DFT results

Sn8IrCoRu2Ca4 in Cm by r2SCAN -> unit cell volume 703.7 Å³, number of formula units Z 2
BiTl3Hg in R3m by r2SCAN+rVV10 -> unit-cell volume (hexagonal axes, 15 atoms) 438.8 Å³
BiSn2Zn2AsSb2 in P1 by r2SCAN -> cell volume V 244.8 Å³, number of formula units Z 1, volume per atom 30.60 Å³
FeMn in C2/m by MEAM (force field) -> cell volume V (8 atoms) 96.40 Å³
elpasolite CrNaRb2F6 by r2SCAN+U -> unit cell volume (Z = 4) 592.0 Å³
NiCo4Ir2 in Imm2 by PET-OMat-S (machine-learned potential) -> volume of the conventional unit cell (Z = 2) 167.2 Å³, volume per atom 11.95 Å³
Fe6BGe2 in P-62m by r2SCAN -> volume of the unit cell (Z = 1) 102.4 Å³
YAgHfS4 in Imma by r2SCAN -> unit cell volume (Z = 4) 656.1 Å³